Computed values

Calculations on Pt2Ta5V in P-4m2 with LAK yield a unit cell volume of 138.6 Å³ and a number of atoms in the cell of 8.